DFT-r2SCAN predicts that orthorhombic LaInO3 (space group Pnma) has an average LO phonon energy of 59 meV. HSE06+SOC predicts that rhombohedral Ag4SnP10 (space group R3m, rhombohedral) has a S (undoped, τ ∝ 1/DOS, 300 K) of -89 uV/K, a S (undoped, τ ∝ 1/DOS, 600 K) of -88 uV/K and a S (undoped, τ ∝ 1/DOS, 900 K) of -84 uV/K. DFT-r2SCAN predicts that tetragonal Bi2MgO6 (magnesium bismuthate) (space group P42/mnm, tetragonal) (T = 300 K) has a κ_lat (a axis) of 13 W/m·K, a κph ∥ b of 13 W/m·K and a LTC along the c-axis of 14 W/m·K. DFT-r2SCAN gives rhombohedral Ta2VC2 (space group R-3m, rhombohedral) a plasma energy ħω_p of 5.05 eV, a r.m.s. Fermi speed of 6.14 ×10⁵ m/s, a product of resistivity and mean free path of 12.3 ×10⁻¹⁶ Ω m², an ωp,min of 4.77 eV, a max. plasma freq. of 5.56 eV and a ρ0λ along the best axis of 10.7 ×10⁻¹⁶ Ω m².